Computed values

crystal	symmetry	functional	electric field gradient V_zz at Ca [×10²¹ V/m²]	calcium electric field gradient (EFG) asymmetry parameter	Ca quadrupolar coupling magnitude [MHz]	highest-frequency Ca NQR line [MHz]	electric field gradient V_zz at In [×10²¹ V/m²]	indium electric field gradient (EFG) asymmetry parameter
Ca2Au6In	P-3m1	r²SCAN	-0.82	0.00	0.811	0.174	-2.45	0.00